Computed values

| compound | symmetry | functional | density [g/cm³] | E_compound − E_competing phases [meV/atom] | cohesive energy per atom [eV/atom] |
|---|---|---|---|---|---|
| ThSn2O6 | No. 162 | r2SCAN meta-GGA | 7.50 | 76 | 5.85 |